Simulation summary

Task: estimate the r2SCAN+U result for orthorhombic CuNiMnO4 [Imma].
Answer: energy above hull 50 meV/atom and density 5.63 g/cm³

Task: estimate the r2SCAN+rVV10 result for trigonal Tl2NpBr6 [P-31m].
Answer: energy above hull 53 meV/atom, cohesive energy 3.38 eV/atom and density 5.37 g/cm³

Task: estimate the r2SCAN+rVV10 result for monoclinic Rb3Ce2YS6 [C2/m].
Answer: energy above hull 4 meV/atom, cohesive energy 4.97 eV/atom and density 3.94 g/cm³

Q: What does r2SCAN meta-GGA give for CaFe2O4-type CaCo2O4?
A: The energy above hull is 34 meV/atom, the cohesive energy is 5.18 eV/atom and the density is 5.66 g/cm³.

Q: What does r2SCAN+U give for monoclinic RaV(PO4)2 [C2/m]?
A: The energy above hull is 0.0 meV/atom, the density is 4.61 g/cm³ and the formation energy with spin-orbit coupling is -2.793 eV/atom.

Q: What does r2SCAN+rVV10 give for RbLuFeS3 [P21/m]?
A: The energy above hull is 19 meV/atom, the cohesive energy is 4.85 eV/atom and the density is 4.54 g/cm³.

Q: What does r2SCAN+rVV10 give for rhombohedral NaTlCa2I6 [R3]?
A: The energy above hull is 46 meV/atom, the cohesive energy is 3.17 eV/atom, the density is 4.36 g/cm³ and the formation energy with spin-orbit coupling is -1.474 eV/atom.

Task: estimate the r2SCAN+U result for monoclinic CuNiCoF6 [C2/c].
Answer: energy above hull 48 meV/atom and density 4.85 g/cm³

Q: What does r2SCAN+rVV10 give for C8H7NS [P21]?
A: The energy above hull is 234 meV/atom, the cohesive energy is 5.00 eV/atom and the density is 1.39 g/cm³.

Task: estimate the r2SCAN meta-GGA result for cubic Na2SiH6 [Fm-3m].
Answer: energy above hull 0.0 meV/atom, cohesive energy 2.45 eV/atom and density 1.51 g/cm³

Task: estimate the r2SCAN+rVV10 result for monoclinic LiTlZn2Br6 [C2/c].
Answer: energy above hull 60 meV/atom, cohesive energy 2.71 eV/atom, density 4.47 g/cm³ and formation energy with spin-orbit coupling -1.072 eV/atom

Q: What does r2SCAN+rVV10 give for monoclinic K3Ag3Nb2S8 [C2/c]?
A: The energy above hull is 0.0 meV/atom, the cohesive energy is 4.16 eV/atom and the density is 3.42 g/cm³.

Task: estimate the r2SCAN+rVV10 result for Ag2ZnSnTeS3 [Cm].
Answer: energy above hull 80 meV/atom, cohesive energy 3.29 eV/atom, density 5.30 g/cm³ and formation energy with spin-orbit coupling -0.386 eV/atom

Q: What does r2SCAN+rVV10 give for triclinic Tl4GeSiS6 [P1]?
A: The energy above hull is 1 meV/atom, the cohesive energy is 3.66 eV/atom, the density is 5.89 g/cm³ and the formation energy with spin-orbit coupling is -0.543 eV/atom.

Q: What does r2SCAN+U give for rhombohedral KBe2CrF8 [R-3]?
A: The energy above hull is 11 meV/atom and the density is 2.88 g/cm³.

Task: estimate the r2SCAN+U+rVV10 result for monoclinic CsHgVCl6 [C2].
Answer: energy above hull 60 meV/atom, density 3.44 g/cm³ and formation energy with spin-orbit coupling -1.417 eV/atom

Q: What does r2SCAN+U give for orthorhombic MnFe3(PO4)4 [Pmn2_1]?
A: The energy above hull is 7 meV/atom and the density is 3.64 g/cm³.

Task: estimate the r2SCAN+rVV10 result for tetragonal Tl2ReCl5F [I4mm].
Answer: energy above hull 20 meV/atom, cohesive energy 3.56 eV/atom, density 5.89 g/cm³ and formation energy with spin-orbit coupling -1.272 eV/atom

Q: What does r2SCAN+rVV10 give for tetragonal Ag4IBr3 [I-42m]?
A: The energy above hull is 63 meV/atom, the cohesive energy is 2.65 eV/atom, the density is 5.38 g/cm³ and the formation energy with spin-orbit coupling is -0.323 eV/atom.

Task: estimate the r2SCAN+rVV10 result for orthorhombic Rb2KPdO2 [Pnnm].
Answer: energy above hull 85 meV/atom, cohesive energy 3.11 eV/atom and density 4.14 g/cm³

Q: What does r2SCAN meta-GGA give for tetragonal CmPo2O5Br [I4/mmm]?
A: The energy above hull is 0.0 meV/atom, the cohesive energy is 4.38 eV/atom, the density is 9.28 g/cm³, the net moment is 0.00 μB per formula unit and the formation energy with spin-orbit coupling is -1.611 eV/atom.

Task: estimate the r2SCAN+rVV10 result for monoclinic CaYBiSe4 [P2/m].
Answer: energy above hull 26 meV/atom, cohesive energy 4.43 eV/atom, density 5.47 g/cm³ and formation energy with spin-orbit coupling -1.537 eV/atom

Q: What does r2SCAN+U give for triclinic MgCr2(PO4)2 [P-1]?
A: The energy above hull is 81 meV/atom and the density is 3.51 g/cm³.

In experiments on PbS (Fm-3m), the cohesive energy is 574.2 kJ/mol, or 2.976 eV per atom (standard enthalpy of atomisation at 298 K) and the formation enthalpy is -100.4 kJ/mol (298 K). In experiments on PbS (galena, Fm-3m), the density is 7.6 g/cm³.
Task: estimate the r2SCAN+rVV10 result for PbS [I4/mmm].
Answer: energy above hull 78 meV/atom, cohesive energy 3.68 eV/atom, density 6.98 g/cm³ and formation energy with spin-orbit coupling -0.487 eV/atom

Q: What does r2SCAN+rVV10 give for C4H10ClNO2 [P21/c]?
A: The energy above hull is 134 meV/atom, the cohesive energy is 4.16 eV/atom and the density is 1.47 g/cm³.

Task: estimate the r2SCAN+rVV10 result for triclinic Fr2PS5 [P-1].
Answer: energy above hull 0.0 meV/atom, density 4.17 g/cm³ and formation energy with spin-orbit coupling -0.880 eV/atom

Q: What does r2SCAN+U give for tetragonal LiCdWF8 [I-4]?
A: The energy above hull is 19 meV/atom and the density is 5.76 g/cm³.

Task: estimate the r2SCAN meta-GGA result for orthorhombic Ag2WO2F4 [Pbcn].
Answer: energy above hull 0.0 meV/atom, cohesive energy 4.55 eV/atom, density 6.15 g/cm³ and formation energy with spin-orbit coupling -1.994 eV/atom

Task: estimate the r2SCAN meta-GGA result for Ba2Cu(OH)6 [P21/c].
Answer: energy above hull 0.0 meV/atom, cohesive energy 4.23 eV/atom and density 4.50 g/cm³

Task: estimate the r2SCAN meta-GGA result for monoclinic Li2HgCdF6 [Cm].
Answer: energy above hull 35 meV/atom, cohesive energy 3.46 eV/atom, density 6.61 g/cm³ and formation energy with spin-orbit coupling -2.459 eV/atom

Task: estimate the r2SCAN meta-GGA result for orthorhombic PaTeClO6 [Imma].
Answer: energy above hull 90 meV/atom, cohesive energy 4.86 eV/atom, density 4.98 g/cm³ and formation energy with spin-orbit coupling -1.860 eV/atom

Q: What does r2SCAN+rVV10 give for monoclinic Bi2SbS4Cl [C2/m]?
A: The energy above hull is 24 meV/atom, the cohesive energy is 3.22 eV/atom, the density is 6.13 g/cm³ and the formation energy with spin-orbit coupling is -0.444 eV/atom.